erniggliite (As₂S₆SnTl₂) by r2SCAN+rVV10 => C_V at 50 K 107 J/(mol K), C_V at 100 K 173 J/(mol K), C_V at 200 K 233 J/(mol K), C_V at 298 K 253 J/(mol K), C_V at 600 K 268 J/(mol K), C_V at 1000 K 273 J/(mol K)
Sr₄Ag₂Zn intermetallic in R3̄m by r²SCAN => convex hull distance ΔE_hull 68 meV per atom, atomization energy per atom 2.21 eV per atom, DOS at E_F 0.81 per eV per atom, γ_band 13.44 mJ/(mol K²), ρ 4.44 g/cm³
AsBaSbZn₂ in P4/nmm by r²SCAN => convex hull distance ΔE_hull 125 meV per atom, atomization energy per atom 2.71 eV per atom, DOS at E_F 0.23 per eV per atom, γ_band 2.70 mJ/(mol K²), ρ 6.32 g/cm³, formation enthalpy with spin-orbit coupling -0.631 eV per atom
cesium yttrium platinum telluride CsYPtTe₃ in P2₁/m by r2SCAN+rVV10 => convex hull distance ΔE_hull 83 meV per atom, atomization energy per atom 4.29 eV per atom, DOS at E_F 0.04 per eV per atom, γ_band 0.60 mJ/(mol K²), ρ 6.41 g/cm³, formation enthalpy with spin-orbit coupling -1.142 eV per atom
GdGaSn₂ intermetallic in P4/mmm by r2SCAN, quasi-harmonic to first order, at constant pressure, with the electrons' part, if any => r2SCAN-calculated heat capacity Cp at 300 K 102.0 J/(mol K)
yttrium cobalt phosphide Y₂Co₅P₂ in P4/mmm, +3% biaxial strain in the (001) plane, other dimensions held by PBEsol+DMFT => coefficient of the T-linear term in the electronic heat capacity 28.359 mJ/(mol K²)
RhAu₃Sn₆ intermetallic in P2₁/c by r²SCAN => convex hull distance ΔE_hull 56 meV per atom, atomization energy per atom 3.68 eV per atom, DOS at E_F 0.38 per eV per atom, γ_band 9.0 mJ/(mol K²), ρ 10.22 g/cm³, formation enthalpy with spin-orbit coupling -0.154 eV per atom
LaMgPd₂Ga₂ intermetallic in P3̄m1 by r²SCAN => convex hull distance ΔE_hull 24 meV per atom, atomization energy per atom 4.04 eV per atom, DOS at E_F 0.47 per eV per atom, γ_band 6.60 mJ/(mol K²), ρ 7.23 g/cm³
Ca2PtSi2 in C2/m by r²SCAN => convex hull distance ΔE_hull 100 meV per atom, atomization energy per atom 4.62 eV per atom, DOS at E_F 0.39 per eV per atom, γ_band 4.60 mJ/(mol K²), ρ 5.28 g/cm³, formation enthalpy with spin-orbit coupling -0.777 eV per atom
CaEu₂O₆Sb in P2₁/c by r²SCAN => convex hull distance ΔE_hull 0.0 meV per atom, atomization energy per atom 5.43 eV per atom, DOS at E_F 1.04 per eV per atom, γ_band 24.6 mJ/(mol K²), ρ 6.82 g/cm³, formation enthalpy with spin-orbit coupling -2.828 eV per atom
calcium thorium niobium oxide CaThNb₂O₈ in C2 by r2SCAN, quasi-harmonic to first order, at constant pressure, with the electrons' part, if any => r2SCAN-calculated heat capacity Cp at 300 K 235 J/(mol K)
Bi₂GePd₆ in Immm by r²SCAN => convex hull distance ΔE_hull 90 meV per atom, atomization energy per atom 3.93 eV per atom, DOS at E_F 0.34 per eV per atom, γ_band 7.29 mJ/(mol K²), ρ 10.84 g/cm³, formation enthalpy with spin-orbit coupling -0.226 eV per atom
RhTi2Se4 in C2/m by r²SCAN => convex hull distance ΔE_hull 44 meV per atom, atomization energy per atom 4.64 eV per atom, DOS at E_F 0.53 per eV per atom, γ_band 8.82 mJ/(mol K²), ρ 6.40 g/cm³
IrSi4P4 in P1 by r²SCAN => convex hull distance ΔE_hull 100 meV per atom, atomization energy per atom 4.73 eV per atom, DOS at E_F 0.38 per eV per atom, γ_band 8.10 mJ/(mol K²), ρ 4.67 g/cm³, formation enthalpy with spin-orbit coupling -0.352 eV per atom
Ti₄VGa₅ intermetallic in P4/mmm, (1 1 0) surface, 3.9 Å film by PBEsol+DMFT => coefficient of the T-linear term in the electronic heat capacity 154.4 mJ/(mol K²)
LaRh₃Cu₂ intermetallic in P6/mmm by r²SCAN => convex hull distance ΔE_hull 17 meV per atom, atomization energy per atom 5.03 eV per atom, DOS at E_F 0.72 per eV per atom, γ_band 10.14 mJ/(mol K²), ρ 9.63 g/cm³